Computed values

1. CdGaAsS (R3m, rhombohedral): HSE06 hybrid DFT theoretical smallest valence-to-conduction band separation at the same k-point 1.40 eV, theoretical band gap with SOC 1.31 eV
2. Ba3Cu4Al2 (C2/m, monoclinic): r2SCAN meta-GGA unscreened Drude ħω_p 3.05 eV, minimum Drude plasma frequency over polarization directions 1.56 eV, first (lowest) plasmon energy 9.07 eV, quasi-static Q_LSPR (−ε_1/ε_2) at 633 nm 0.46, solar absorptance at zero transmittance 40 %, VLT (10 nm film) 39 %
3. CuNbS3 (Pnma, orthorhombic): r2SCAN meta-GGA E_hull 0.0 meV per atom, cohesion energy 4.73 eV atom⁻¹, crystal density 4.20 g/cc
4. SrCuScSeS2 (Cmcm, orthorhombic): r2SCAN meta-GGA electron effective mass along a 0.47 mₑ, effective electron mass in the c direction 1.6 mₑ, electron effective mass along the b axis 1.8 mₑ
5. RbVWO6 (P312, trigonal): r2SCAN meta-GGA magnitude of e²qQ/h at the O site 1.12 MHz, highest ν_NQR(O) 0.330 MHz
6. La2RhAu (Amm2), (001) surface, ending in La over Rh: r2SCAN meta-GGA work function Φ 2.5 eV
7. 12H-Na2Ba6Mn2Ru2O17: r2SCAN+U bulk-to-shear modulus ratio 1.97, longitudinal sound velocity v_L 4.92 km s⁻¹, transverse speed of sound 2.71 km s⁻¹, Debye-averaged speed of sound 3.02 km s⁻¹, Debye temperature θ_D 364 K, κ_ph,min 0.94 W/(m K)
8. tetragonal Mo5Si3 (100)/cubic RuSi (100) interface: r2SCAN+rVV10 smallest cross-interface atomic separation 2.42 Å, interface dipole Δ -0.46 eV
9. Hf3NbC4 (Cmmm, orthorhombic): GGA-PBEsol density of states N(E) averaged over approximately E_F ± 0.2 eV 0.218 states/eV per atom, isotropic shear modulus μ (Hill approximation) 205.9 GPa, VRH-averaged elastic modulus E 491.8 GPa, Poisson's ratio (Voigt–Reuss–Hill average) 0.194, longitudinal sound velocity v_l (polycrystalline) 6.776 km s⁻¹, S-wave velocity of the polycrystalline material 4.174 km s⁻¹
10. Ag3In8Ga(131) (C2, monoclinic): r2SCAN meta-GGA surface energy σ 0.6 J/m2
11. Mg5Zn (Amm2, orthorhombic): HSE06 hybrid DFT V/N 21 Å³ per atom
12. TiPtSe2Te2 (P-3m1, trigonal): HSE06 hybrid DFT (remark: doubtful: it includes the strain energy of another functional's geometry) formation enthalpy -0.7 eV atom⁻¹
13. Ca3W2N6 (I4/mmm, tetragonal): HSE06 hybrid DFT theoretical bandgap energy 0.0 eV
14. Ba2N2Se (C2/c): r2SCAN+rVV10 electron effective mass along the b axis 0.68 mₑ, effective electron mass along a* 1.2 mₑ, effective electron mass in the c direction 2.2 mₑ
15. Rb2Cu2TiS4 (P4_2/mcm, tetragonal), N substituting for S (N_S), Δμ at the growth limit of lowest defect ΔH_f: r2SCAN with HSE06 band edges formation energy in the +1 charge state with the Fermi level at the valence band maximum 2.14 eV, formation energy in the 0 charge state with the Fermi level at the valence band maximum 2.50 eV, formation energy in the -1 charge state with the Fermi level at the valence band maximum 3.73 eV
16. Ce3In (Pm-3m, cubic): r2SCAN meta-GGA Ce 5d partial density of states at the Fermi level per eV per Ce atom 0.60, Ce 4f partial density of states at the Fermi level per eV per Ce atom 1.81, In 5s partial density of states at the Fermi level per eV per In atom 0.007, In 5p partial density of states at the Fermi level per eV per In atom 0.20
17. ZrSnS4 (I-4): PET-OMat-S (machine-learned potential) V/N 32 Å³ per atom
18. Mn2HfTeO8 (Cmmm, orthorhombic): MS-PBEl V/N 11 Å³ per atom
19. Mg6RhSn2 (P-62m, hexagonal): r2SCAN meta-GGA imaginary part of the interband dielectric function at 0.5 eV 50, imaginary part of the interband dielectric function at 0.75 eV 32, imaginary part of the interband dielectric function at 1 eV 20, imaginary part of the interband dielectric function at 1.25 eV 17, imaginary part of the interband dielectric function at 1.5 eV 23, imaginary part of the interband dielectric function at 2 eV 33
20. FeAs4 (C222_1, orthorhombic), Ge substituting for As (Ge_As), Wyckoff 8c, x = 0.22, y = 0.48, z = 0.7, in the chemical potential limit that most favors the defect: r2SCAN with HSE06 band edges midgap formation energy 0.39 eV
21. KAgO (I4/mmm): r2SCAN meta-GGA potassium 3p occupation number per atom 5.9, centre of gravity of the occupied K 3p states with respect to the top of the valence band -12.86 eV, silver 4d occupation number per atom 9.6, centre of gravity of the occupied Ag 4d states with respect to the top of the valence band -3.27 eV, oxygen 2p occupation number per atom 5.2, centre of gravity of the occupied O 2p states with respect to the top of the valence band -2.05 eV
22. BaCuSi2P3 (P2_1/m, monoclinic), Ge substituting for P (Ge_P), Wyckoff 4f, x = 0.38, y = 0.55, z = 0.25: r2SCAN with HSE06 band edges (remark: further charges may be stable) (-/0) acceptor level above the valence band 0.50 eV, (-/0) acceptor level below the conduction band 0.64 eV
23. zinc-blende MgSe (F-43m), electrons: HSE06 + SOC 900 K Seebeck coefficient when doped to 1e+18 carriers per cubic centimeter -437 μV K⁻¹, 900 K Seebeck coefficient when doped to 1e+19 carriers per cubic centimeter -245 μV K⁻¹, 900 K Seebeck coefficient when doped to 1e+20 carriers per cubic centimeter -95 μV K⁻¹
24. MnIn2AlS6 (C2/c, monoclinic): r2SCAN meta-GGA bulk-to-shear modulus ratio 2.52, longitudinal sound velocity v_L 5.20 km s⁻¹, transverse speed of sound 2.65 km s⁻¹, Debye-averaged speed of sound 2.97 km s⁻¹, Debye temperature θ_D 319 K, κ_ph,min 0.76 W/(m K)
25. tetragonal MoO2 (100)/cubic ZrN (100) interface: r2SCAN+rVV10 work of interfacial separation 2.19 J/m2, smallest cross-interface atomic separation 2.05 Å, work function difference (MoO2 minus ZrN) 4.06 eV
26. HfNbPtS6 (P3m1, trigonal), +1% [11-20] uniaxial strain: DFT-LDA density of states N(E) averaged over approximately E_F ± 0.2 eV 0.286 states/eV per atom
27. TiFe2Al (P4/mmm, tetragonal), biaxially strained by -2.25% in the (100) plane: PBEsol+SOC density of states N(E) averaged over approximately E_F ± 0.2 eV 1.077 states/eV per atom, largest on-site spin moment 0.336 Bohr magnetons, maximum absolute m_orb over all atomic sites 0.023 Bohr magnetons
28. Zr4C2Se (R-3m, rhombohedral): r2SCAN meta-GGA average interband contribution to Im(ε) in the 800–2500 nm range 28
29. LuPtC2 (P4/nmm, tetragonal), lattice fixed to that of LuNiC2: mBEEF density of states N(E) averaged over approximately E_F ± 0.2 eV 0.181 states/eV per atom
30. MnFe3Ga (P2_1/m, monoclinic): r2SCAN meta-GGA Mn-site V_zz 2.14 ×10²¹ V/m², (V_xx − V_yy)/V_zz at the Mn site 0.40, magnitude of e²qQ/h at the Mn site 17.1 MHz, highest ν_NQR(Mn) 4.96 MHz, Ga-site V_zz 0.70 ×10²¹ V/m², (V_xx − V_yy)/V_zz at the Ga site 0.19
31. FrZnSbTe3 (Cmcm, orthorhombic): r2SCAN+rVV10 electronic density of states at the Fermi level N(E_F) 0.021 per eV per atom
32. Li (Im-3m): r2SCAN meta-GGA crystal density 0.55 g/cc, cohesion energy 1.58 eV atom⁻¹, DOS(E_F) 0.433 per eV per atom; vs experiment: density = 0.53 g/cm³ (bcc, 298 K), cohesive energy = 158 kJ/mol (0 K)